Calculated properties

When PtAu2 (space group R-3m) is calculated with r²SCAN, the unit cell volume (hexagonal axes) is 300.4 Å³, the number of atoms in the cell is 18 and the volume per atom is 16.69 Å³. When Mn2PtNi9 (space group Cmmm) is calculated with PBEsol, the unit cell volume is 266.6 Å³ and the number of atoms in the cell is 24. We ran r²SCAN on cubic Cs2KAsF6 (space group Fm-3m) and found that its unit cell volume (Z = 4) is 784.6 Å³ and its volume per atom is 19.61 Å³. We ran LDA on TiMoSi (space group I41md) and found that its unit cell volume is 185.5 Å³ and its number of formula units Z is 4. When monoclinic LiCoHf2F11 (space group C2/m) is calculated with PBE+U, the unit cell volume is 411.9 Å³, the number of formula units Z is 2 and the volume per atom is 13.73 Å³. When tetragonal Ti2NiSi (space group P4/mmm) is calculated with PBEsol, the unit cell volume is 53.44 Å³ and the number of formula units Z is 1. When orthorhombic SrHN (space group Cmcm) is calculated with r²SCAN, the unit cell volume is 179.8 Å³, the number of atoms in the cell is 12 and the volume per atom is 14.99 Å³. We ran PET-MAD-S 1.6 (machine-learned potential) on rhombohedral ScAlN2 (space group R3m) and found that its unit cell volume (hexagonal axes) is 148.9 Å³ and its number of formula units Z is 3. We ran MS0 on tetragonal Hf8Ru3Au (space group P4/mmm) and found that its unit cell volume is 221.8 Å³ and its number of formula units Z is 1. When tetragonal Hf3TaN4 (space group P4/mmm) is calculated with r²SCAN, the unit cell volume is 90.74 Å³, the number of formula units Z is 1 and the volume per atom is 11.34 Å³. We ran PBEsol on tetragonal NbCu8 (space group I4/mmm) and found that its unit cell volume is 219.5 Å³ and its number of atoms in the cell is 18. We ran r2SCAN+U on FeVO4·H2O (space group P-1) and found that its unit cell volume (Z = 2) is 191.2 Å³. When Pd2CuAs (space group Fm-3m) is calculated with r2SCAN-L, the unit cell volume (Z = 4) is 235.7 Å³. When 3R-WS2 (space group R3m) is calculated with optB88-vdW, the unit cell volume (hexagonal axes, Z = 3) is 164.5 Å³ and the volume per atom is 18.28 Å³. We ran rSCAN on tetragonal Os2PO5 (space group I41/amd) and found that its unit cell volume (Z = 4) is 374.1 Å³. We ran CHGNet 0.3.0 (machine-learned potential) on cubic NbFeCoSi (space group F-43m) and found that its unit cell volume is 201.0 Å³ and its number of atoms in the cell is 16. When trigonal CoAuCuSn3 (space group P-3m1) is calculated with r²SCAN, the unit cell volume is 229.4 Å³ and the number of formula units Z is 2. We ran r2SCAN+rVV10 on monoclinic Ba2TcO4(CN) (space group Cm) and found that its unit cell volume is 286.2 Å³, its number of formula units Z is 2 and its volume per atom is 15.90 Å³. We ran LDA on tetragonal CoPt2Ni (space group P4/mmm) and found that its unit cell volume (4 atoms) is 50.49 Å³. We ran r²SCAN on rhombohedral RhAlSi6 (space group R-3) and found that its unit cell volume (hexagonal axes, 24 atoms) is 387.8 Å³. We ran PET-MAD-S 1.6 (machine-learned potential) on hexagonal CaMgCuS3 (space group P-6) and found that its unit cell volume (6 atoms) is 124.1 Å³. We ran r2SCAN+rVV10 on W2As3 (space group C2/m) and found that its unit cell volume is 345.6 Å³ and its number of formula units Z is 4. When monoclinic HgSn2ZnSe4 (space group C2/m) is calculated with LDA, the unit cell volume is 362.9 Å³ and the number of formula units Z is 2. When Ba4Ni7PtP12 (space group P-1) is calculated with PBEsol, the unit cell volume (24 atoms) is 470.0 Å³.